DFT results

[r2SCAN+SOC] V₃Ta₂WC₆ in P4mm: unit cell volume = 120.6 Å³, number of formula units Z = 1
[DFT-PBE] B₃PAsSb in P3m1: unit-cell volume = 87.99 Å³, number of formula units Z = 1
[DFT-PBEsol] RuNi₂Al₃ in P-3m1: volume of the conventional unit cell (6 atoms) = 73.58 Å³
[r2SCAN+D4] SBr2 in P31: conventional cell volume (Z = 3) = 290.5 Å³, volume per atom = 32.28 Å³
[r2SCAN+D3(BJ)] calcium hexafluoroplumbate (CaPbF₆) in R-3: volume of the unit cell (hexagonal axes, Z = 3) = 294.2 Å³
[HISS] ScLaPt₂Al₂ in P-3m1: volume of the unit cell (6 atoms) = 120.6 Å³
[r2SCAN+rVV10] AgRuF7 in P63mc: unit cell volume (Z = 2) = 295.7 Å³
[GFN1-xTB (tight binding)] NbMoS₂Se₂ in P-6m2 (remark: doubtful: it relaxed to a cell whose proportions differ from the given one's by over 8%): volume of the conventional unit cell (Z = 1) = 105.6 Å³
[DFT-PBEsol] Na₂LiSbS₄ in C2: volume of the conventional unit cell (48 atoms) = 1132 Å³
[DFT-r2SCAN] PdCoNiRhO6 in R3: unit cell volume (hexagonal axes, 30 atoms) = 296.5 Å³, volume per atom = 9.882 Å³
[DFT-PBEsol] Re₃Ru in Imm2: volume of the unit cell = 113.9 Å³, number of formula units Z = 2
[DFT-r2SCAN] NbFe₁₂Co₃Be₃₂ in I-4m2: cell volume (Z = 2) = 848.6 Å³
[r2SCAN+rVV10] C in R-3m: unit cell volume (hexagonal axes) = 107.6 Å³, number of atoms in the cell = 12
[DFT-r2SCAN] Ta₄Mo in R-3m: unit cell volume (hexagonal axes, Z = 3) = 262.1 Å³, volume per atom = 17.48 Å³
[DFT-r2SCAN] copper(I) chloride (CuCl) in I4₁/a: volume of the unit cell = 643.2 Å³, number of atoms in the cell = 32, volume per atom = 20.10 Å³
[DFT-r2SCAN] K2TiGeSe4 in I-42m: volume of the conventional unit cell (Z = 2) = 456.2 Å³
[r2SCAN+rVV10] In₂SnI₂Br₂ in C2/m: unit-cell volume = 510.2 Å³, number of formula units Z = 2, volume per atom = 36.44 Å³
[SevenNet-l3i5 (machine-learned potential)] Al2PSb in R3m: conventional cell volume (hexagonal axes) = 302.9 Å³, number of formula units Z = 3
[DFT-PBEsol] Y₂HfN₃ in P-3m1: cell volume (6 atoms) = 78.83 Å³
[DFT-PBEsol] SnGeO4 in P21/c: cell volume V = 118.6 Å³, number of atoms in the cell = 12, volume per atom = 9.885 Å³
[PBE+U] MgNiMn₃O₈ in R-3m: unit-cell volume (hexagonal axes) = 438.0 Å³, number of formula units Z = 3, volume per atom = 11.23 Å³
[SCAN] NbNi₂Al₃ in P4/mmm: cell volume (6 atoms) = 79.10 Å³
[DFT-PBEsol] K₂HgBr₃Cl in Cm: volume of the conventional unit cell = 447.2 Å³, number of formula units Z = 2, volume per atom = 31.94 Å³
[DFT (LDA)] WRh in P4/mmm: unit cell volume = 28.37 Å³, number of formula units Z = 1
[DFT-r2SCAN] DyPt₄As₃ in P4/mmm: cell volume = 148.5 Å³, number of atoms in the cell = 8, volume per atom = 18.56 Å³
[r2SCAN+SOC] Y₂B₃C in Imm2: cell volume V (Z = 2) = 136.2 Å³, volume per atom = 11.35 Å³
[DFT-PBEsol] PbGeH₈ in Amm2: unit cell volume (Z = 2) = 193.3 Å³
[DFT-HSE06] ZrZnGa in C2/m: cell volume V (12 atoms) = 206.7 Å³, volume per atom = 17.23 Å³
[DFT-PBEsol] Hf5MnCo4 in P4/mmm: cell volume = 150.9 Å³, number of formula units Z = 1
[DFT-PBE] In5GaN6 in Pm: unit cell volume = 183.0 Å³, number of atoms in the cell = 12, volume per atom = 15.25 Å³
[revPBE] chrome carbide (Cr₃C₂) in Pnma: unit cell volume (Z = 4) = 177.2 Å³, volume per atom = 8.860 Å³
[DFT-r2SCAN] Ag₃Ti₄S₈ in R3m: cell volume V (hexagonal axes, 45 atoms) = 872.6 Å³